Computed values

Calculations on an iron-for-gallium substitution in ordered Ga0.25Al0.75N [Pm, #6] with r2SCAN with HSE06 band edges yield an emission FWHM at 300 K for hole capture in charge state -1 of 0.53 eV. With r2SCAN with HSE06 band edges, we obtain for a missing sulfur atom in K3O3SV [P21/m, #11] (remark: further charges may be stable) an emission FWHM at 300 K for hole capture in charge state 0 of 0.51 eV. Calculations on a missing selenium atom in GaPS3Se [P1, #1] with r2SCAN with HSE06 band edges yield an emission FWHM at 300 K for hole capture in charge state -1 of 0.48 eV. With r2SCAN with HSE06 band edges, we obtain for a vanadium-for-hafnium substitution in Ca2Hf7O16 [R-3, #148] (crystallographic site 3a located at 0, 0, 0) (remark: further charges may be stable) an emission FWHM at 300 K for hole capture in charge state -1 of 0.67 eV. With r2SCAN+rVV10 with HSE06 band edges, we obtain for a native tellurium interstitial in Ga2GeTe [I-42d, #122] (remark: further charges may be stable) an emission FWHM at 300 K for hole capture in charge state -2 of 0.28 eV. With r2SCAN+rVV10 with HSE06 band edges, we obtain for a nickel-for-tantalum substitution in Ag3S4Ta [P-43m, #215] (remark: further charges may be stable) a luminescence band width at 300 K for capture of an electron by the defect with charge 0 of 0.21 eV. With r2SCAN with HSE06 band edges, we obtain for a titanium-on-lanthanum antisite defect in monoclinic lanthanum dititanate (crystallographic site 2a located at 0.35, 0.54, 0.89) (remark: further charges may be stable) an emission FWHM at 300 K for hole capture in charge state 0 of 0.66 eV. Calculations on an aluminum-for-germanium substitution in Ge2N2O [Cmc21, #36] with r2SCAN with HSE06 band edges (remark: further charges may be stable) yield a luminescence band width at 300 K for capture of an electron by the defect with charge 0 of 0.60 eV. Calculations on a fluorine-for-tellurium substitution in ordered ZnTe0.8S0.2 [Imm2, #44] (Wyckoff 4d, x = 0, y = 0.3, z = 0.29) with r2SCAN+rVV10 with HSE06 band edges yield a luminescence band width at 300 K for capture of an electron by the defect with charge 0 of 0.43 eV. Calculations on a missing selenium atom in Ca2Se3Sr [P-3m1, #164] (crystallographic site 1b, atomic coordinates (0, 0, 0.5)) with r2SCAN+rVV10 with HSE06 band edges (remark: further charges may be stable) yield a luminescence band width at 300 K for capture of an electron by the defect with charge +2 of 0.39 eV. With r2SCAN+rVV10 with HSE06 band edges, we obtain for a missing mercury atom in HgNa4P2 [R-3m, #166] a luminescence band width at 300 K for capture of an electron by the defect with charge +1 of 0.34 eV. With r2SCAN with HSE06 band edges, we obtain for a nitrogen-for-selenium substitution in Hf2O5Se2Y2 [I4/mmm, #139] (remark: further charges may be stable) a luminescence band width at 300 K for capture of an electron by the defect with charge 0 of 0.53 eV. Calculations on Ba vacancy in Ba4Hf3O10 [I4/mmm] (site 4e at 0 0 0.3) with r2SCAN with HSE06 band edges (remark: further charges may be stable) yield a luminescence band width at 300 K for capture of an electron by the defect with charge -1 of 0.67 eV. With r2SCAN with HSE06 band edges, we obtain for a lanthanum-for-strontium substitution in B6F2O11Sr3 [P21, #4] (crystallographic site 2a located at 0.45, 0.16, 0.95) an emission FWHM at 300 K for hole capture in charge state 0 of 1.11 eV. With r2SCAN with HSE06 band edges, we obtain for Mg on Al's site in Sr6Y2Al4O15 [C2] (site 4c at 0.19 0.05 0.76) a luminescence band width at 300 K for capture of an electron by the defect with charge 0 of 0.75 eV. With r2SCAN with HSE06 band edges, we obtain for a carbon-for-oxygen substitution in anhydrite (anhydrous calcium sulfate) [Cmcm, #63] (8f lattice site located at 0, 0.2, 0.58) a luminescence band width at 300 K for capture of an electron by the defect with charge +1 of 0.80 eV. Calculations on a tin-for-indium substitution in AuCuIn2S4 [Fmm2, #42] with r2SCAN with HSE06 band edges yield an emission FWHM at 300 K for hole capture in charge state 0 of 0.35 eV. Calculations on a missing oxygen atom in BBaO4Sb [Pnma, #62] (on the 4c site with fractional coordinates (0.41, 0.25, 0.58)) with r2SCAN with HSE06 band edges (remark: further charges may be stable) yield a luminescence band width at 300 K for capture of an electron by the defect with charge +1 of 0.63 eV. Calculations on a nitrogen-for-oxygen substitution in ordered Mg0.5Zn0.5O [P3m1, #156] (crystallographic site 1a located at 0, 0, 0.61) with r2SCAN with HSE06 band edges yield an emission FWHM at 300 K for hole capture in charge state -1 of 0.50 eV. Calculations on a native scandium interstitial in S2Sc2Se [Immm, #71] with r2SCAN with HSE06 band edges (remark: further charges may be stable) yield an emission FWHM at 300 K for hole capture in charge state +2 of 0.31 eV. With DD-RSH-CAM, we obtain for a missing oxygen atom in Ba7O24SrTi8 [I4mm, #107] (8d: 0.25, 0, 0.87) (remark: further charges may be stable; By its imaginary polar vibration the perfect crystal would distort at 0 K, and these numbers are for the undistorted form) an emission FWHM at 300 K for hole capture in charge state +1 of 0.74 eV. With r2SCAN+rVV10 with HSE06 band edges, we obtain for an interstitial copper atom in bismuth(III) iodide [P-31m, #162] a luminescence band width at 300 K for capture of an electron by the defect with charge +2 of 0.33 eV. With r2SCAN with HSE06 band edges, we obtain for a magnesium-for-indium substitution in In6O12Te [R-3, #148] a luminescence band width at 300 K for capture of an electron by the defect with charge 0 of 0.60 eV. With r2SCAN with HSE06 band edges, we obtain for a missing hydrogen atom in alpha-potassium acid fluoride a luminescence band width at 300 K for capture of an electron by the defect with charge 0 of 1.07 eV.